crystal	symmetry	system	method	remark	result
thortveitite-type dizinc pyrophosphate	-	sulfur substitutional on oxygen (S_O), 8j site at (0.22, 0.15, 0.22)	r²SCAN with HSE06 band edges	-	no-phonon line energy for electron trapping by the defect in charge state +2 4.43 eV; lattice relaxation energy for electron capture by the +2 charge state 3.02 eV; mean phonon energy ħω for electron capture at q = +2 67 meV; lower bound to the Huang-Rhys S factor for electron capture at a centre in charge state +2 45.3; classical energy barrier to non-radiative electron capture by the defect in charge state +2 0.16 eV; peak emission energy Eem for electron capture at charge +2 (if radiative) 1.41 eV
ordered AlSb0.75As0.25	P-43m	antimony on the aluminum site (Sb_Al)	DFT-HSE06	further charges may be stable	no-phonon line energy for electron trapping by the defect in charge state +2 0.89 eV; lattice relaxation energy for electron capture by the +2 charge state 0.18 eV; mean phonon energy ħω for electron capture at q = +2 24 meV; lower bound to the Huang-Rhys S factor for electron capture at a centre in charge state +2 7.7; classical energy barrier to non-radiative electron capture by the defect in charge state +2 0.68 eV; peak emission energy Eem for electron capture at charge +2 (if radiative) 0.71 eV
Ba2TiO4	P21/c	F on O's site, site 4e at 0.28 0.01 0.57	DFT-HSE06	further charges may be stable	ZPL energy for hole capture by the 0 charge state 4.50 eV; reorganization energy for hole capture by the q = 0 defect 1.51 eV; mean energy of the phonons coupled to hole capture by a centre of charge 0 59 meV; lower bound to the Huang-Rhys S factor for hole capture at a centre in charge state 0 25.7; crossing-point barrier for nonradiative multiphonon hole capture by the center in charge state 0 1.47 eV; luminescence peak if a centre of charge 0 captures a hole radiatively 2.99 eV
yttrium indate	P63cm	magnesium substitutional on yttrium (Mg_Y), at (0, 0, 0), Wyckoff 2a	r²SCAN with HSE06 band edges	-	no-phonon line energy for electron trapping by the defect in charge state 0 2.39 eV; lattice relaxation energy for electron capture by the 0 charge state 0.95 eV; mean phonon energy ħω for electron capture at q = 0 47 meV; lower bound to the Huang-Rhys S factor for electron capture at a centre in charge state 0 19.9; classical energy barrier to non-radiative electron capture by the defect in charge state 0 0.55 eV; peak emission energy Eem for electron capture at charge 0 (if radiative) 1.45 eV
Ba2CaTe3	P-3m1	nitrogen substitutional on tellurium (N_Te), crystallographic site 2d, x/a = 1/3, y/b = 2/3, z/c = 0.86	r²SCAN+rVV10 with HSE06 band edges	-	no-phonon line energy for electron trapping by the defect in charge state 0 1.15 eV; lattice relaxation energy for electron capture by the 0 charge state 0.63 eV; mean phonon energy ħω for electron capture at q = 0 18 meV; lower bound to the Huang-Rhys S factor for electron capture at a centre in charge state 0 35.3; classical energy barrier to non-radiative electron capture by the defect in charge state 0 0.10 eV; peak emission energy Eem for electron capture at charge 0 (if radiative) 0.52 eV
ilmenite-type MgGeO3	R-3	Li on Mg's site	r²SCAN with HSE06 band edges	further charges may be stable	no-phonon line energy for electron trapping by the defect in charge state 0 4.43 eV; lattice relaxation energy for electron capture by the 0 charge state 1.26 eV; mean phonon energy ħω for electron capture at q = 0 64 meV; lower bound to the Huang-Rhys S factor for electron capture at a centre in charge state 0 19.8; classical energy barrier to non-radiative electron capture by the defect in charge state 0 1.98 eV; peak emission energy Eem for electron capture at charge 0 (if radiative) 3.17 eV
beta-calcium orthosilicate	P21/c	lithium substitutional on calcium (Li_Ca), at (0.3, 0.66, 0.57) on a 4e lattice site	r²SCAN with HSE06 band edges	further charges may be stable	no-phonon line energy for electron trapping by the defect in charge state 0 5.15 eV; lattice relaxation energy for electron capture by the 0 charge state 1.66 eV; mean phonon energy ħω for electron capture at q = 0 71 meV; lower bound to the Huang-Rhys S factor for electron capture at a centre in charge state 0 23.3; classical energy barrier to non-radiative electron capture by the defect in charge state 0 1.84 eV; peak emission energy Eem for electron capture at charge 0 (if radiative) 3.49 eV
Sr7Hf(BO3)6	R-3	lithium substitutional on strontium (Li_Sr), 18f (0.04, 0.46, 0.32)	r²SCAN with HSE06 band edges	further charges may be stable	no-phonon line energy for electron trapping by the defect in charge state 0 4.37 eV; lattice relaxation energy for electron capture by the 0 charge state 1.41 eV; mean phonon energy ħω for electron capture at q = 0 82 meV; lower bound to the Huang-Rhys S factor for electron capture at a centre in charge state 0 17.1; classical energy barrier to non-radiative electron capture by the defect in charge state 0 1.55 eV; peak emission energy Eem for electron capture at charge 0 (if radiative) 2.96 eV